DFT results

r²SCAN gives Au3YF12 (R-3c) an average Bader volume per Y atom of 11.6 Å³, an average Bader volume per Au atom of 19.0 Å³ and an average Bader volume per F atom of 13.8 Å³.

r²SCAN predicts that MgZr5Sn3 (P63/mcm) has an average Bader volume per Mg atom of 9.4 Å³, an average Bader volume per Zr atom of 18.7 Å³ and an average Bader volume per Sn atom of 30.4 Å³.

r²SCAN+rVV10 gives NpK3Rb2S6 (C2/m) an average Bader volume per Rb atom of 27.6 Å³, an average Bader volume per K atom of 22.9 Å³, an average Bader volume per Np atom of 16.8 Å³ and an average Bader volume per S atom of 36.2 Å³.

r²SCAN gives ordered Hf0.5Ti0.5Zn (Fm-3m) an average Bader volume per Hf atom of 16.2 Å³, an average Bader volume per Ti atom of 12.4 Å³ and an average Bader volume per Zn atom of 18.6 Å³.

r²SCAN predicts that AlHfAu2 (Fm-3m) has an average Bader volume per Au atom of 24.1 Å³, an average Bader volume per Hf atom of 13.0 Å³ and an average Bader volume per Al atom of 9.7 Å³.

r²SCAN+rVV10 predicts that C4H10Cl4HfSe2 (P2_1) has an average Bader volume per Hf atom of 12.2 Å³, an average Bader volume per C atom of 10.4 Å³, an average Bader volume per H atom of 6.3 Å³, an average Bader volume per Se atom of 26.0 Å³ and an average Bader volume per Cl atom of 33.3 Å³.

r²SCAN+U predicts that cubic perovskite CoRbF3 has an average Bader volume per Rb atom of 21.6 Å³, an average Bader volume per Co atom of 9.1 Å³ and an average Bader volume per F atom of 13.1 Å³.

r²SCAN+rVV10 gives PaBaRbSe4 (I4mm) an average Bader volume per Rb atom of 29.6 Å³, an average Bader volume per Ba atom of 31.6 Å³, an average Bader volume per Pa atom of 19.3 Å³ and an average Bader volume per Se atom of 41.0 Å³.